Simulation summary

We ran PBE on Ga$_8$NiLu$_2$ (P4/mmm) and found that its net magnetic moment is 0.00 μB per formula unit. We ran r2SCAN on Ti$_2$ScAgTe$_6$ (P$\bar{3}$1m) and found that its total spin moment is 0.00 μB per formula unit. When FeTa$_3$B$_3$ (Cmcm) is calculated with r2SCAN, the magnetic moment is 0.00 μB per formula unit. When Ni$_2$Fe$_3$ (C2/m) is calculated with r2SCAN, the total spin moment is 9.78 μB/formula unit. We ran PBEsol on FeRhAu (P4/nmm) (remark: another spin order may be lower) and found that its total spin moment per formula unit is 2.90 μB. When TaHfPd$_2$Se$_6$ (P$\bar{3}$m1) is calculated with r²SCAN+rVV10, the magnetic moment per formula unit is 0.00 μB. When V$_6$CuO$_{15}$ (Fmm2) is calculated with r2SCAN (remark: the magnetic order is undecided), the net magnetisation is 0.50 μB per formula unit. We ran HSE06 on PbFeCu (P4/nmm) (remark: another spin order may be lower) and found that its magnetic moment is 2.84 μB per formula unit. When NiAs-type BaO (P63/mmc) is calculated with r2SCAN, the magnetic moment is 0.00 μB/formula unit. When TlCdAs (P4/nmm) is calculated with r²SCAN+rVV10, the total magnetic moment per formula unit is 0.00 μB. When AlMn$_2$Si (I4/mmm) is calculated with r²SCAN+rVV10 (remark: other calculations of this phase find no net moment), the total spin moment is 4.76 μB/formula unit. When IrFe$_3$Hf$_4$ (Pmmm) is calculated with r2SCAN, the net magnetic moment is 0.00 μB/formula unit. We ran r2SCAN on Al$_7$ScN$_8$ (Cm) and found that its net magnetic moment is 0.00 μB per formula unit. We ran PBEsol on TiVGa (P63/mmc) and found that its net magnetisation is 0.00 μB per formula unit. When LiAsF$_6$ (Fm$\bar{3}$m) is calculated with r²SCAN+rVV10, the magnetic moment is 0.00 μB/formula unit. We ran BLYP on Hf2Fe2Ir4CoNi3Ga4 (Fmm2) (remark: another spin order may be lower) and found that its magnetic moment is 5.85 μB per formula unit. We ran HISS on RhCoO$_4$ (P2/m) and found that its magnetic moment per formula unit is 2.00 μB. When Li$_4$BH$_4$Cl$_3$ (Cc) is calculated with r2SCAN, the net magnetic moment is 0.00 μB/formula unit. When TlAsTeO$_6$ (P$\bar{3}$1c) is calculated with r2SCAN, the net moment is 0.00 μB/formula unit. When UTe₂I₂ (C2/m, #12) is calculated with r²SCAN+rVV10, the net magnetic moment is 0.00 μB/formula unit. When Li4CoTeO6 (C2) is calculated with r²SCAN+U (remark: the magnetic order is undecided), the total magnetic moment per formula unit is 3.0 μB. We ran r²SCAN+SOC on B2 CoSi and found that its magnetic moment is 0.91 μB per formula unit. When TiGe$_2$O$_6$ (P$\bar{3}$1m) is calculated with r2SCAN, the total spin moment is 0.00 μB per formula unit. We ran r²SCAN+rVV10 on GaCd$_2$CuSe$_2$S$_2$ (Cm) and found that its magnetic moment per formula unit is 0.00 μB. We ran r²SCAN+rVV10 on InPb$_4$Te$_5$ (I4/mmm) and found that its magnetic moment per formula unit is 0.00 μB. When HgBiS$_2$Cl (P2$_1$/m) is calculated with LDA, the net moment is 0.00 μB/formula unit. We ran r2SCAN on Pd$_5$Fe$_7$ (P4/mmm) and found that its net magnetic moment is 22.48 μB/formula unit. We ran MS0 on Pd3NiZn2 (P4/mmm) (remark: another spin order may be lower) and found that its total magnetic moment is 1.00 μB/formula unit. We ran r²SCAN+rVV10 on NaKTe$_5$ (Cmcm) and found that its magnetic moment is 0.00 μB/formula unit. When NdDyTe₂ (R3m, #160) is calculated with r²SCAN+rVV10 (remark: 4f moments left out), the net magnetic moment is 0.00 μB/formula unit. We ran r2SCAN on Ir8As23Se (Pm) and found that its total magnetic moment per formula unit is 0.00 μB. When ThUOs2 (R-3m) is calculated with PBE, the total magnetic moment is 0.00 μB per formula unit.